Simulation summary

We ran r2SCAN on Sc2Ir (Fd-3m) and found that its magnetic moment is 0.00 μB/formula unit.
We ran r2SCAN+rVV10 on Ba3PH3 (#221) and found that its total magnetic moment is 0.00 μB per formula unit.